Calculated properties

When orthorhombic Ba₂SrS₃ (Immm, orthorhombic) is calculated with r2SCAN+rVV10, the energy above hull is 17 meV/atom, the cohesive energy is 5.05 eV/atom and the density is 4.11 g/cm³.
When monoclinic K₃Bi₂PuTe₆ (C2/m, monoclinic) is calculated with r2SCAN+rVV10, the energy above hull is 3 meV/atom, the cohesive energy is 3.19 eV/atom, the density is 5.86 g/cm³ and the formation energy with spin-orbit coupling is -0.914 eV/atom.
When triclinic BaGa₂SiS₆ (P1, triclinic) is calculated with r²SCAN, the energy above hull is 0.0 meV/atom, the cohesive energy is 4.24 eV/atom and the density is 3.55 g/cm³. Experimentally, BaGa2SiS6 (trigonal, R3) has a density of 3.622 g/cm³ (calculated from lattice parameters, X-ray).
We ran r²SCAN on cubic LiGaRh₄O₈ (F-43m, cubic) and found that its energy above hull is 11 meV/atom, its cohesive energy is 4.75 eV/atom and its density is 6.73 g/cm³.
When triclinic KRuHCl₆ (P-1, triclinic) is calculated with r2SCAN+rVV10, the energy above hull is 44 meV/atom, the cohesive energy is 3.07 eV/atom and the density is 2.89 g/cm³.
When rhombohedral RbTlSr₂I₆ (R3, rhombohedral) is calculated with r2SCAN+rVV10, the energy above hull is 53 meV/atom, the cohesive energy is 3.20 eV/atom, the density is 4.27 g/cm³ and the formation energy with spin-orbit coupling is -1.590 eV/atom.
When tetragonal CuInGeS₄ (I-4, tetragonal) is calculated with r²SCAN, the energy above hull is 0.0 meV/atom, the cohesive energy is 3.69 eV/atom and the density is 4.02 g/cm³. Experiment gives CuInGeS4 (tetragonal) a density of 4.09 g/cm³ (calculated from lattice parameters, X-ray).
We ran r2SCAN+U on monoclinic Tl₂NpO₂Cl₄ (C2/m, monoclinic) and found that its energy above hull is 40 meV/atom and its density is 5.87 g/cm³.
We ran r2SCAN+rVV10 on rhombohedral Pb₂AcPaSe₆ (R3, rhombohedral) and found that its energy above hull is 83 meV/atom, its cohesive energy is 4.64 eV/atom, its density is 6.86 g/cm³ and its formation energy with spin-orbit coupling is -1.284 eV/atom.
When rhombohedral KSrBr₃ (R-3, rhombohedral) is calculated with r2SCAN+rVV10, the energy above hull is 47 meV/atom, the cohesive energy is 3.68 eV/atom and the density is 3.19 g/cm³.
We ran r²SCAN on monoclinic KHgPdF₆ (C2, monoclinic) and found that its energy above hull is 68 meV/atom, its cohesive energy is 3.06 eV/atom, its density is 4.78 g/cm³ and its formation energy with spin-orbit coupling is -1.868 eV/atom.
We ran r2SCAN+U+rVV10 on KCuBr2F (P21/m) and found that its energy above hull is 47 meV/atom and its density is 4.10 g/cm³.
When Tl3PuSb2Se6 (C2/m) is calculated with r2SCAN+rVV10, the energy above hull is 7 meV/atom, the cohesive energy is 3.43 eV/atom and the density is 7.55 g/cm³.
When trigonal KTlWF₆ (P-31c, trigonal) is calculated with r2SCAN+U, the energy above hull is 34 meV/atom and the density is 5.11 g/cm³.
When monoclinic KPuO(PO₄) (C2/c, monoclinic) is calculated with r²SCAN, the energy above hull is 22 meV/atom, the cohesive energy is 5.56 eV/atom, the density is 5.34 g/cm³ and the formation energy with spin-orbit coupling is -2.866 eV/atom.
When monoclinic Na₃LaPu₂S₆ (C2/m, monoclinic) is calculated with r²SCAN, the energy above hull is 1 meV/atom, the cohesive energy is 4.62 eV/atom, the density is 5.03 g/cm³ and the formation energy with spin-orbit coupling is -1.989 eV/atom.
We ran r²SCAN on NaGe2BO6 (C2/c) and found that its energy above hull is 38 meV/atom, its cohesive energy is 5.25 eV/atom and its density is 3.78 g/cm³.
We ran r2SCAN+rVV10 on orthorhombic Fr₆Te₂Se (Immm, orthorhombic) and found that its energy above hull is 27 meV/atom, its density is 5.37 g/cm³ and its formation energy with spin-orbit coupling is -1.176 eV/atom.
We ran r2SCAN+rVV10 on orthorhombic LiPaSnS₄ (Imma, orthorhombic) and found that its energy above hull is 67 meV/atom, its cohesive energy is 4.78 eV/atom, its density is 4.45 g/cm³ and its formation energy with spin-orbit coupling is -1.323 eV/atom.
When monoclinic LiMn₂(PO₄)₂ (P2₁, monoclinic) is calculated with r2SCAN+U, the energy above hull is 15 meV/atom and the density is 3.49 g/cm³.
We ran r²SCAN on cubic KBa₄Np₃O₁₂ (Im-3m, cubic) and found that its energy above hull is 40 meV/atom, its cohesive energy is 5.98 eV/atom, its density is 7.14 g/cm³ and its formation energy with spin-orbit coupling is -3.200 eV/atom.
We ran r2SCAN+rVV10 on monoclinic Ba₂VS₄ (P2₁/m, monoclinic) and found that its energy above hull is 17 meV/atom, its cohesive energy is 5.00 eV/atom and its density is 3.99 g/cm³.
When rhombohedral Cs₆CaF₈ (R-3, rhombohedral) is calculated with r²SCAN, the energy above hull is 53 meV/atom, the cohesive energy is 3.98 eV/atom and the density is 4.53 g/cm³.
When orthorhombic CsCuPuS₃ (Cmcm, orthorhombic) is calculated with r2SCAN+rVV10, the energy above hull is 0.0 meV/atom, the cohesive energy is 4.50 eV/atom, the density is 5.75 g/cm³ and the formation energy with spin-orbit coupling is -1.536 eV/atom.